DFT results

HSE06 + spin-orbit coupling run on Sr3Sc2TeO9 in P-3m1, mobile holes (h⁺) finished: Seebeck coefficient at 300 K (doping 1e+18 per cm³) = 583 μV/K, Seebeck coefficient at 300 K (doping 1e+19 per cm³) = 387 μV/K, Seebeck coefficient at 300 K (doping 1e+20 per cm³) = 211 μV/K, Seebeck coefficient at 300 K (doping 1e+21 per cm³) = 114 μV/K
HSE06 + spin-orbit coupling run on BaAg2SnSe3S in P1, conduction-band electrons finished: Seebeck coefficient at 300 K (doping 1e+18 per cm³) = -331 μV/K, Seebeck coefficient at 300 K (doping 1e+19 per cm³) = -150 μV/K, Seebeck coefficient at 300 K (doping 1e+20 per cm³) = -42 μV/K
HSE06 + spin-orbit coupling run on ScInS3 in Cmc2_1, mobile holes (h⁺) finished: Seebeck coefficient at 300 K (doping 1e+18 per cm³) = 473 μV/K, Seebeck coefficient at 300 K (doping 1e+19 per cm³) = 278 μV/K, Seebeck coefficient at 300 K (doping 1e+20 per cm³) = 107 μV/K, Seebeck coefficient at 300 K (doping 1e+21 per cm³) = 32 μV/K
HSE06 + spin-orbit coupling run on YScTeO6 in P-31c, conduction-band electrons finished: Seebeck coefficient at 300 K (doping 1e+18 per cm³) = -648 μV/K, Seebeck coefficient at 300 K (doping 1e+19 per cm³) = -450 μV/K, Seebeck coefficient at 300 K (doping 1e+20 per cm³) = -256 μV/K, Seebeck coefficient at 300 K (doping 1e+21 per cm³) = -92 μV/K